Calculated properties

GaAl3S6 (Pc) was studied in r2SCAN, where its unit cell volume (20 atoms) equals 438.6 Å³. Within r2SCAN, K3Zn4F12 (Im-3m) is found to have a cell volume (Z = 2) of 507.3 Å³. orthorhombic PtSi (Pnma, orthorhombic) was studied in PET-OMat-S (machine-learned potential), where its unit cell volume equals 122.5 Å³ and its number of formula units Z equals 4. Within r2SCAN, monoclinic Sr2Ca2Pb2P2BiSb (Cm, monoclinic) is found to have a conventional cell volume (20 atoms) of 653.8 Å³ and a volume per atom of 32.69 Å³. Within PBEsol, Ta2CrMoP4 (P3m1) is found to have a unit cell volume of 114.5 Å³ and a number of atoms in the cell of 8. hexagonal CuNi3 (P-6m2, hexagonal) was studied in PET-OMat-S (machine-learned potential), where its conventional cell volume equals 44.06 Å³, its number of atoms in the cell equals 4 and its volume per atom equals 11.02 Å³. Within TM, cubic SnInNi (F-43m, cubic) is found to have a unit cell volume of 229.1 Å³ and a number of atoms in the cell of 12. Within vdW-DF-cx, rhombohedral Ge2TeI2 (R3m, rhombohedral) is found to have a cell volume V (hexagonal axes, 15 atoms) of 472.7 Å³. Within r2SCAN+U, spinel Fe2MnO4 is found to have a volume of the conventional unit cell (56 atoms) of 621.0 Å³. In4GaAsP4 (Imm2) was studied in PET-OMat-S (machine-learned potential), where its unit cell volume equals 517.2 Å³ and its number of formula units Z equals 2. Within r2SCAN+rVV10, monoclinic Au2CuCsS2 (C2/m, monoclinic) is found to have a cell volume V of 325.6 Å³ and a number of atoms in the cell of 12. monoclinic C17H15N3O3 (Cc, monoclinic) was studied in r2SCAN+rVV10, where its cell volume V (152 atoms) equals 1391 Å³ and its volume per atom equals 9.150 Å³. orthorhombic Nb2CSi (Pmmn, orthorhombic) was studied in PET-OMAD-S (machine-learned potential), where its volume of the unit cell equals 111.1 Å³ and its number of formula units Z equals 2. Within r2SCAN, orthorhombic MoFe2O4 (Imma, orthorhombic) is found to have a cell volume (Z = 4) of 310.2 Å³. Hf3Co2Ni (Cmmm) was studied in r2SCAN, where its volume of the conventional unit cell (12 atoms) equals 190.6 Å³. monoclinic Mo2TiHfSi8 (Pm, monoclinic) was studied in r2SCAN, where its unit cell volume equals 176.8 Å³, its number of formula units Z equals 1 and its volume per atom equals 14.73 Å³. Ca6SeS5 (P-62m) was studied in PET-OMat-S+D3(BJ) (machine-learned potential), where its volume of the unit cell (12 atoms) equals 278.3 Å³ and its volume per atom equals 23.19 Å³. monoclinic Ga3ScO6 (Cm, monoclinic) was studied in PBEsol, where its conventional cell volume (20 atoms) equals 211.0 Å³. rhombohedral Sn (R-3m, rhombohedral) was studied in PET-OMAD-S (machine-learned potential), where its cell volume (hexagonal axes, 9 atoms) equals 236.4 Å³. tetragonal Au3Y2Ca (P4/mmm, tetragonal) was studied in LDA, where its cell volume equals 131.5 Å³ and its number of atoms in the cell equals 6. Within HSE06, orthorhombic Li2GeO3 (Imm2, orthorhombic) is found to have a unit-cell volume of 126.0 Å³, a number of atoms in the cell of 12 and a volume per atom of 10.50 Å³. tetragonal MnO (I-4m2, tetragonal) was studied in r2SCAN, where its unit cell volume (4 atoms) equals 51.08 Å³ and its volume per atom equals 12.77 Å³. tetragonal Cd4Pd5Gd (P4/m, tetragonal) was studied in r2SCAN, where its unit cell volume equals 178.1 Å³ and its number of atoms in the cell equals 10. Within r2SCAN+rVV10, trigonal Cs3Sb2I6Br3 (P-3m1, trigonal) is found to have a unit cell volume of 589.8 Å³ and a number of formula units Z of 1. Within PBE, tetragonal ZrHfSe4 (I-4m2, tetragonal) is found to have a unit-cell volume of 326.6 Å³, a number of formula units Z of 2 and a volume per atom of 27.22 Å³. Within r2SCAN+rVV10, trigonal Ba3TeS2 (P-3m1, trigonal) is found to have a volume of the unit cell of 215.0 Å³, a number of atoms in the cell of 6 and a volume per atom of 35.84 Å³. CuPt-ordered In2SbAs (R3m) was studied in PBE, where its volume of the conventional unit cell (hexagonal axes) equals 396.5 Å³ and its number of formula units Z equals 3. Within SevenNet-l3i5 (machine-learned potential), LaTi2Si2N (I4/mmm) is found to have a conventional cell volume of 209.3 Å³ and a number of atoms in the cell of 12. Within HSE06, tetragonal Hg3La2Sr (P4/mmm, tetragonal) is found to have a unit cell volume (6 atoms) of 184.5 Å³. Within PBE, orthorhombic ZnPd2 (Pnma, orthorhombic) is found to have a volume of the unit cell (12 atoms) of 177.8 Å³. Within rev-vdW-DF2, orthorhombic FeTe (Cmme, orthorhombic) is found to have a volume of the unit cell (8 atoms) of 174.6 Å³ and a volume per atom of 21.83 Å³. Within r2SCAN, orthorhombic CrZrAs (Pnma, orthorhombic) is found to have a volume of the unit cell of 202.1 Å³ and a number of atoms in the cell of 12.